First-principles data

Calculations on TlCuZrS3 in Cmcm (temperature: 900, bands: hse06, carriers: electrons, doping: 19) with AMSET without the carriers' screening of phonons (r2SCAN's bands fitted to HSE06's, with spin-orbit coupling) yield an AMSET-calculated electron mobility μ$_{e}$ at 900 K of 3 cm2/V·s, an electron mobility μ$_{e}$ at 900 K along the second-highest-mobility axis (AMSET) of 0.0 cm2/V·s, a relative contribution of polar optical phonons to electron scattering in the pure crystal at 900 K of 97 %, a polar optical phonon scattering rate of electrons in the pure crystal at 900 K of 645.5 per ps, an AMSET-calculated mobility at 900 K for an electron concentration of 10¹⁹ cm⁻³ of 3 cm2/V·s and an AMSET n-type conductivity at 900 K for n = 10¹⁹ cm⁻³ of 4 S/cm.